formula & space group & theory & T$_{c}$ (isotropic Migdal–Eliashberg) [K] & lab value \\
\hline
NbAl$_{5}$ & P6$_{3}$22 & isotropic Eliashberg theory in r2SCAN & 13.8 & - \\
BaCu$_{2}$Zn$_{9}$ & I4$_{1}$/amd & isotropic Eliashberg theory in r2SCAN & 0.1 & - \\
AlB2-type NbB2 & P6/mmm & isotropic Eliashberg theory in PBEsol & 8.6 & superconducting temperature = 0.62 K (AlB2 type) \\
Zr$_{2}$Nb$_{2}$Zn & P4/mmm & isotropic Eliashberg theory in r2SCAN & 6.1 & - \\
BaPdGa6 & P4/mmm & isotropic Eliashberg theory in r2SCAN & 0.7 & - \\